DFT results

Q: What does GGA-PBEsol give for Lu in P63/mmc?
A: The unit cell volume (2 atoms) is 55.04 Å³.

Q: What does CHGNet 0.3.0 (machine-learned potential) give for Li2TaSbO6 in R-3?
A: The unit cell volume (hexagonal axes) is 326.5 Å³ and the number of atoms in the cell is 30.

Task: estimate the r2SCAN meta-GGA result for LaY5As6 in C2/m.
Answer: unit cell volume 613.2 Å³ and number of formula units Z 2

Task: estimate the HISS+SOC result for Ca1 Ge2 Ir1 Ru1 in I-4m2.
Answer: volume of the unit cell 177.2 Å³ and number of formula units Z 2

Q: What does GGA-PBEsol give for C1 Si1 in Pmma?
A: The unit-cell volume is 84.60 Å³ and the number of atoms in the cell is 8.

Q: What does PET-OMAD-S (machine-learned potential) give for Zr2TiCu in P4/mmm?
A: The unit-cell volume (4 atoms) is 72.81 Å³.

Task: estimate the r2SCAN meta-GGA result for Ba3 Sr1 in Immm.
Answer: volume of the unit cell 513.4 Å³ and number of formula units Z 2

Q: What does GGA-PBEsol give for Al1 In2 P3 in Imm2?
A: The conventional cell volume is 282.8 Å³, the number of formula units Z is 2 and the volume per atom is 23.57 Å³.

Task: estimate the GGA-PBEsol result for CuPt-ordered Ga2AsSb.
Answer: cell volume V (hexagonal axes, 12 atoms) 307.4 Å³ and volume per atom 25.62 Å³

Task: estimate the r2SCAN+rVV10 result for Ag5 Br7 in P-1.
Answer: volume of the conventional unit cell (12 atoms) 301.8 Å³

Q: What does rev-vdW-DF2 give for Bi2Pd3S6 in P-3m1?
A: The conventional cell volume is 235.9 Å³ and the number of atoms in the cell is 11.

Q: What does SCAN give for Na2BaSrSb2 in P-4m2?
A: The cell volume is 233.3 Å³ and the number of formula units Z is 1.

Task: estimate the DFT-LDA result for Ba1 H4 N4 Sr3 in Imm2.
Answer: volume of the conventional unit cell 356.6 Å³, number of atoms in the cell 24 and volume per atom 14.86 Å³

Q: What does HSE06 hybrid DFT give for Mg5 S1 Te4 in Imm2?
A: The conventional cell volume (20 atoms) is 621.8 Å³.

Task: estimate the MS0 result for Nb2 Si1 in I4/mcm.
Answer: unit cell volume 194.3 Å³ and number of atoms in the cell 12

Q: What does r2SCAN+D3(BJ) give for chalcopyrite CuGaSe2 in I-42d?
A: The volume of the conventional unit cell (16 atoms) is 343.3 Å³ and the volume per atom is 21.45 Å³.